AlAs/Si0.125Ge0.875 on GaAs(110) was studied in HSE06+SOC, where its hole barrier from the first layer into the second equals -1.183 eV, its computed first layer's gap equals 1.969 eV and its computed second layer's gap equals 0.764 eV.
Al0.75Ga0.25N/AlN on GaN(0001) was studied in HSE06+SOC (remark: this method failed a lab check: barrier for holes), where its hole barrier from the first layer into the second equals 0.088 eV.
the CaSn0.5Hf0.5O3/LaGaO3 heterojunction on SrTiO3(001) was studied in a dielectric-dependent hybrid+SOC, where its hole barrier from the first layer into the second equals -0.575 eV, its computed first layer's gap equals 7.037 eV and its computed second layer's gap equals 5.777 eV.
Within HSE06+SOC, the GaAs/In0.4375Al0.5625As0.0625P0.9375 heterojunction on GaAs(001) is found to have a hole barrier from the first layer into the second of 0.728 eV, a computed first layer's gap of 1.304 eV and a computed second layer's gap of 2.147 eV.
the Pb0.5Ba0.5SnO3/YInO3 heterojunction on KTa0.75Nb0.25O3(001) was studied in a dielectric-dependent hybrid+SOC, where its hole barrier from the first layer into the second equals -0.0275 eV, its computed first layer's gap equals 3.16 eV and its computed second layer's gap equals 4.83 eV.
Within HSE06+SOC, GaP0.6875Sb0.3125/GaAs on GaAs(001) is found to have a hole barrier from the first layer into the second of 0.169 eV, a computed first layer's gap of 1.456 eV and a computed second layer's gap of 1.304 eV.
Experiment gives the interface of GaAs with In0.5Al0.5P a valence band offset of 0.62 eV (GaAs's edge is the higher). Within HSE06+SOC, In0.5Al0.5P/GaAs on GaAs(110) is found to have a hole barrier from the first layer into the second of -0.750 eV, a computed first layer's gap of 2.168 eV and a computed second layer's gap of 1.304 eV.
the SrSn0.75Zr0.25O3/LaScO3 heterojunction on LaScO3(001) was studied in a dielectric-dependent hybrid+SOC, where its hole barrier from the first layer into the second equals -0.584 eV, its computed first layer's gap equals 5.356 eV and its computed second layer's gap equals 6.168 eV.
the Pb0.5Sr0.5HfO3/BaTiO3 heterojunction on Pb0.5Sr0.5HfO3(001) was studied in a dielectric-dependent hybrid+SOC, where its hole barrier from the first layer into the second equals 0.297 eV, its computed first layer's gap equals 4.271 eV and its computed second layer's gap equals 3.024 eV.
the Ca0.5Sr0.5TiO3/La0.5Bi0.5Al0.5Sc0.5O3 heterojunction on La0.5Bi0.5Al0.5Sc0.5O3(001) was studied in a dielectric-dependent hybrid+SOC, where its hole barrier from the first layer into the second equals -0.541 eV, its computed first layer's gap equals 3.630 eV and its computed second layer's gap equals 3.711 eV.
the β-Ga1.75Al0.25O3/β-Ga1.25Al0.75O3 heterojunction on β-Ga2O3(001) was studied in a dielectric-dependent hybrid+SOC (remark: this method failed a lab check: barrier for holes), where its hole barrier from the first layer into the second equals 0.045 eV.
Within a dielectric-dependent hybrid+SOC, the β-Ga1.75Al0.25O3/β-AlGa0.75In0.25O3 heterojunction on β-AlGa0.75In0.25O3(010) (remark: this method failed a lab check: barrier for holes) is found to have a hole barrier from the first layer into the second of 0.123 eV.
the KTaO3/SrTiO3 heterojunction on Ba0.5Ca0.5TiO3(001) was studied in a dielectric-dependent hybrid+SOC, where its hole barrier from the first layer into the second equals -0.517 eV, its computed first layer's gap equals 3.85 eV and its computed second layer's gap equals 3.45 eV.
the Ge0.5Si0.5/Ge0.625Si0.375 heterojunction on Ge0.5Si0.5(001) was studied in HSE06+SOC, where its hole barrier from the first layer into the second equals -0.134 eV, its computed first layer's gap equals 0.968 eV and its computed second layer's gap equals 0.936 eV.
Within HSE06+SOC, the AlSb0.9375As0.0625/InSb0.6875P0.3125 heterojunction on Al0.0625Ga0.9375Sb(001) is found to have a hole barrier from the first layer into the second of -0.428 eV and a computed first layer's gap of 1.51 eV.
In0.25Al0.75N/In0.0625Al0.375Ga0.5625N on GaN(0001) was studied in HSE06+SOC (remark: this method failed a lab check: barrier for holes), where its hole barrier from the first layer into the second equals -0.028 eV.